- RbKBa2P2 (P-4m2), (2,2) superlattice: PET-OMat-S (machine-learned potential) formation energy -0.64 eV per atom
- Nd3Te4 (I-43d): MS2 formation energy -1.52 eV per atom
- Y2ScIrGa3Sn2 (Amm2): LDA (remark: doubtful: it includes the strain energy of another functional's geometry) formation energy -0.75 eV per atom
- ordered ZrS0.5Se1.5 (Cm): LDA (remark: doubtful: it includes the strain energy of another functional's geometry) formation energy -1.22 eV per atom
- Ga2Al5N7 (R3m): r2SCAN formation energy -1.33 eV per atom
- Cu2ScAlO4 (P-3m1): r2SCAN formation energy -2.36 eV per atom
- Ti3Co2Ag3 (P-62m): PBEsol formation energy -0.18 eV per atom
- Cu3SbSe4 (I-42m): PBEsol formation energy -0.15 eV per atom [expt.: formation enthalpy -178.6 kJ/mol (298 K, EMF)]
- Ca3AsP2 (P-62m): r2SCAN+rVV10 formation energy -1.28 eV per atom
- NaCaNpBr6 (P-31c): r2SCAN+U formation energy -2.02 eV per atom
- CeYSe3 (Cmcm): r2SCAN+rVV10 formation energy -2.21 eV per atom
- VW2Mo2 (I4/mmm): r2SCAN formation energy -0.09 eV per atom
- SnWS3Se (P3m1): LDA formation energy -0.43 eV per atom
- Ga7Ti8SbO28 (P1): HSE06 formation energy -2.51 eV per atom
- RuGeO4 (Cmmm): PBEsol formation energy -1.34 eV per atom
- Pb3SSe2 (C2/m): r2SCAN formation energy -0.68 eV per atom
- Co3PtAl4 (P4/mmm): r2SCAN formation energy -0.65 eV per atom
- RaPd2Sb (Pnma): r2SCAN formation energy -0.74 eV per atom
- TiCo2NiAl2 (Amm2): MS-B86bl (remark: doubtful: it includes the strain energy of another functional's geometry) formation energy -0.58 eV per atom
- Zr3Ni2 (Immm): r2SCAN formation energy -0.28 eV per atom
- MoBiO4 (Pnc2): LDA (remark: doubtful: it includes the strain energy of another functional's geometry) formation energy -1.75 eV per atom
- La3C2 (P-3m1): MS-B86bl formation energy -0.14 eV per atom
- Pd14InBi (P4/mmm): r2SCAN formation energy -0.19 eV per atom
- ordered SrMg0.5Zn0.5 (Fm-3m): TM (remark: doubtful: it includes the strain energy of another functional's geometry) formation energy -0.01 eV per atom
- YNb2Ge2 (I4/mmm): r2SCAN formation energy -0.69 eV per atom
- HfZrPd (P4/nmm): r2SCAN formation energy -0.50 eV per atom
- Ba6ZrSe6S2 (I4/mmm): vdW-DF3-opt1 formation energy -1.99 eV per atom
- Cr(BF4)F2 (P2/c): r2SCAN+U formation energy -2.99 eV per atom
- Mg4HgSe5 (R-3m): vdW-DF3-opt1 (remark: doubtful: it includes the strain energy of another functional's geometry) formation energy -1.06 eV per atom
- Cu2VS4 (P-42m): r2SCAN+rVV10 (remark: doubtful: it includes the strain energy of another functional's geometry) formation energy -0.65 eV per atom
- MnCoPtSn (P4/nmm): r2SCAN formation energy -0.36 eV per atom
- Ba5Sb2OSe (P4/mmm): r2SCAN+rVV10 formation energy -1.89 eV per atom